GGA-PBEsol run on alpha-sodium tetrahydroaluminate finished: cell volume = 259.9 Å³, number of formula units Z = 4
r2SCAN+rVV10 run on Ti3Ni4 (I4/mmm) finished: conventional cell volume (Z = 2) = 179.3 Å³, volume per atom = 12.80 Å³
revPBE run on Li2In2SiSe6 (Cc) finished: cell volume V (Z = 4) = 1227 Å³
r²SCAN run on SrFe6Sb (C2/m) finished: unit cell volume (128 atoms) = 2350 Å³
DFT-LDA run on ε-iron monosilicide (P2_13) finished: cell volume V (8 atoms) = 84.13 Å³
HSE12s run on Hg4SeS2Te (Pm) finished: unit-cell volume = 232.1 Å³, number of atoms in the cell = 8, volume per atom = 29.02 Å³
SevenNet-0 (machine-learned potential) run on Tb2O2S (P-3m1) finished: cell volume (5 atoms) = 84.63 Å³
r²SCAN run on Zr8OsRu (P-1) finished: cell volume V = 207.7 Å³, number of atoms in the cell = 10
HSE run on Sr2OsGa (R3m) finished: cell volume V (hexagonal axes, 12 atoms) = 401.3 Å³, volume per atom = 33.44 Å³
r²SCAN run on double perovskite Ca2ScSbO6 finished: unit cell volume = 243.3 Å³, number of formula units Z = 2, volume per atom = 12.17 Å³
r2SCAN+rVV10 run on RaBaNH (R-3m) finished: volume of the unit cell (hexagonal axes, Z = 6) = 578.2 Å³, volume per atom = 24.09 Å³
r²SCAN run on MnRh4 (I4/m) finished: cell volume V (10 atoms) = 137.3 Å³, volume per atom = 13.73 Å³
GGA-PBEsol run on MgMoF6 (R-3) finished: unit cell volume (hexagonal axes, Z = 3) = 363.5 Å³
EAM (force field) run on MoCoNi2 (Cmcm) (remark: doubtful: it relaxed to a cell whose proportions differ from the given one's by over 8%) finished: unit-cell volume = 194.0 Å³, number of formula units Z = 4, volume per atom = 12.12 Å³
r²SCAN run on IrAgSi2 (Pmn2_1) finished: cell volume = 122.8 Å³, number of atoms in the cell = 8
HISS run on ordered HgSe0.75Te0.25 (Cm) finished: conventional cell volume = 483.5 Å³, number of atoms in the cell = 16, volume per atom = 30.22 Å³
r²SCAN run on Ni5P2 (P6_3cm) finished: cell volume (42 atoms) = 446.0 Å³, volume per atom = 10.62 Å³
r²SCAN run on Ag2In2SeTe3 (C2) finished: unit cell volume = 519.6 Å³, number of formula units Z = 2
r2SCANh run on Na2Ti6O13 (disodium hexatitanate) (C2/m) finished: conventional cell volume (Z = 2) = 507.8 Å³, volume per atom = 12.09 Å³
SevenNet-l3i5 (machine-learned potential) run on Na4H2O2BrCl (Pm) finished: conventional cell volume = 168.6 Å³, number of formula units Z = 1, volume per atom = 16.86 Å³
rev-vdW-DF2 run on CsRbV2N4 (F-43m) finished: cell volume V (32 atoms) = 577.8 Å³
PET-MAD-S 1.6 (machine-learned potential) run on MgHgSn2P4 (I-4) finished: unit cell volume = 405.0 Å³, number of formula units Z = 2
r²SCAN run on Ni5Be2H2 (I4/mmm) finished: volume of the unit cell (18 atoms) = 140.0 Å³
r²SCAN run on K3Tl3CdF8 (R-3m) finished: unit cell volume (hexagonal axes, Z = 3) = 936.0 Å³